Calculated properties

[r2SCAN] HoCoSi₂ (#63): CV at 50 K = 21.2 J/(mol K), CV at 100 K = 49.2 J/(mol K), CV at 200 K = 78.4 J/(mol K), CV at 298 K = 88.8 J/(mol K), CV at 600 K = 96.8 J/(mol K), CV at 1000 K = 98.8 J/(mol K)
[r2SCAN] Sr₇H₁₂Cl₂ (#174): CV at 50 K = 92 J/(mol K), CV at 100 K = 174 J/(mol K), CV at 200 K = 244 J/(mol K), CV at 298 K = 313 J/(mol K), CV at 600 K = 439 J/(mol K), CV at 1000 K = 489 J/(mol K)
[r2SCAN] Mg₆SeS₅ (#12): CV at 50 K = 41 J/(mol K), CV at 100 K = 146 J/(mol K), CV at 200 K = 244 J/(mol K), CV at 298 K = 271 J/(mol K), CV at 600 K = 292 J/(mol K), CV at 1000 K = 296 J/(mol K)
[r²SCAN+rVV10] GeSb₂Te₄ (GST124) (#55): CV at 50 K = 99.4 J/(mol K), CV at 100 K = 146.3 J/(mol K), CV at 200 K = 166.6 J/(mol K), CV at 298 K = 170.8 J/(mol K), CV at 600 K = 173.6 J/(mol K), CV at 1000 K = 174.3 J/(mol K)
[r2SCAN] YCoB₂ (#62): CV at 50 K = 8.4 J/(mol K), CV at 100 K = 30.4 J/(mol K), CV at 200 K = 58.4 J/(mol K), CV at 298 K = 74.0 J/(mol K), CV at 600 K = 91.2 J/(mol K), CV at 1000 K = 96.4 J/(mol K)
[r2SCAN] YTiO₃F (#12): CV at 50 K = 15.0 J/(mol K), CV at 100 K = 46.8 J/(mol K), CV at 200 K = 93.0 J/(mol K), CV at 298 K = 115.8 J/(mol K), CV at 600 K = 139.2 J/(mol K), CV at 1000 K = 145.8 J/(mol K)
[r2SCAN] KGdP2O7·2H2O (P21/c): CV at 50 K = 58 J/(mol K), CV at 100 K = 122 J/(mol K), CV at 200 K = 206 J/(mol K), CV at 298 K = 257 J/(mol K), CV at 600 K = 335 J/(mol K), CV at 1000 K = 371 J/(mol K)
[r2SCAN] ScSeS (#12): CV at 50 K = 18.0 J/(mol K), CV at 100 K = 42.3 J/(mol K), CV at 200 K = 63.0 J/(mol K), CV at 298 K = 69.0 J/(mol K), CV at 600 K = 73.2 J/(mol K), CV at 1000 K = 74.4 J/(mol K)